r²SCAN gives O6Se2Si [P6_3mc, no. 186] a conventional cell volume (18 atoms) of 241.4 Å³. PBEsol predicts that Ag2AlSScTe3 [P1, no. 1] has a conventional cell volume (Z = 1) of 227.6 Å³. r²SCAN predicts that ScZn11 [Pm-3m] has a conventional cell volume (36 atoms) of 541.8 Å³. r²SCAN predicts that CaCu3Ge3O12Si [R-3, no. 148] has a conventional cell volume (hexagonal axes, Z = 3) of 548.2 Å³. r2SCAN+rVV10 predicts that SeSnTeZn [R3m, no. 160] has a conventional cell volume (hexagonal axes, Z = 6) of 702.5 Å³. r²SCAN gives Nb2Si3Zr3 [P6_3/mcm, no. 193] a conventional cell volume of 287.0 Å³ and a number of formula units Z of 2. r²SCAN gives Co4Mn4Rh4Sb3Sn [P-43m, no. 215] a conventional cell volume (16 atoms) of 233.3 Å³ and a volume per atom of 14.58 Å³. r²SCAN gives Pd5Te7 [C2/m] a conventional cell volume of 585.1 Å³, a number of formula units Z of 2 and a volume per atom of 24.38 Å³. PBE predicts that 12R-Cs2F6FeNa [R-3m, no. 166] has a conventional cell volume (hexagonal axes) of 1096 Å³, a number of atoms in the cell of 60 and a volume per atom of 18.27 Å³. r²SCAN gives GeSi [Pmma, no. 51] a conventional cell volume (4 atoms) of 85.86 Å³. r²SCAN predicts that Nb2TaTi [Fm-3m, no. 225] has a conventional cell volume (Z = 4) of 285.4 Å³. PBEsol predicts that AsCa2Cs2P [I-4m2, no. 119] has a conventional cell volume of 1664 Å³, a number of atoms in the cell of 48 and a volume per atom of 34.68 Å³. r2SCAN+rVV10 gives VMnAl2 [F-43m] a conventional cell volume of 201.9 Å³, a number of atoms in the cell of 16 and a volume per atom of 12.62 Å³. PBEsol predicts that Li2Cu6ZrTiTe8 [F-43m] has a conventional cell volume (72 atoms) of 1780 Å³. r²SCAN predicts that Cu5NiPt4 [C2/m, no. 12] has a conventional cell volume of 262.3 Å³, a number of atoms in the cell of 20 and a volume per atom of 13.11 Å³. r2SCAN+D3(BJ) predicts that ZnV2O6 [Amm2] has a conventional cell volume (Z = 2) of 263.9 Å³. PBEsol gives Tl2Te (dithallium telluride) [C2/c, no. 15] a conventional cell volume of 4227 Å³ and a number of formula units Z of 44. HSE06 gives Ca3ZnN2O [P4/mmm] a conventional cell volume (7 atoms) of 108.1 Å³. PET-OMat-S (machine-learned potential) gives InF3 [Pm-3m] a conventional cell volume (4 atoms) of 73.71 Å³. PBEsol predicts that Y2Mn2Ga2C [C2/m] has a conventional cell volume of 221.8 Å³, a number of atoms in the cell of 14 and a volume per atom of 15.85 Å³. PBEsol predicts that ZnInGaSe2STe [P1] has a conventional cell volume of 182.5 Å³ and a number of atoms in the cell of 7. LDA gives WZ aluminum arsenide a conventional cell volume of 89.91 Å³, a number of formula units Z of 2 and a volume per atom of 22.48 Å³. SOGGA predicts that Nb2TiC3 [Immm] has a conventional cell volume (12 atoms) of 127.0 Å³ and a volume per atom of 10.58 Å³. LAK gives YB6 [Pm-3m] a conventional cell volume of 68.95 Å³, a number of formula units Z of 1 and a volume per atom of 9.851 Å³.